Calculated properties

* CaSc3 (P-6m2): r²SCAN (remark: metallic, and in good metals electrons carry most of the heat) Debye temperature 322 K, minimum phonon thermal conductivity 0.67 W m⁻¹ K⁻¹
* PtHg (P4/mmm): r2SCANh Debye temperature 186 K [experiment: PtHg (tetragonal, P4/mmm): Debye temperature = 206 K (from recoil-free fraction, in two-phase PtHg/Hg2Pt sample, 199Hg Mössbauer spectroscopy)]
* orthorhombic intermetallic BaCaCu (Cmcm, orthorhombic): r²SCAN (remark: metallic, and in good metals electrons carry most of the heat) Debye temperature 164 K, minimum phonon thermal conductivity 0.31 W m⁻¹ K⁻¹
* La2S3 (Pnma): HSEsol Debye temperature 318 K [experiment: Debye temperature = 317 K (α)]